{"formula": "Co5Pt", "sg": "Cmmm", "xc": "TM", "magnetic moment [μB per formula unit]": 9.04}